Simulation summary

## Cs₄CmO₅ in I4, No. 79
r2SCAN results
spin-orbit-corrected formation energy per atom: -1.798 eV per atom
Fermi-level DOS including spin-orbit effects: 0.81 per eV per atom